Simulation summary

Compound; Functional; Interface energy E_int [J m⁻²]
Os on ZnSe(001); r²SCAN; 2.36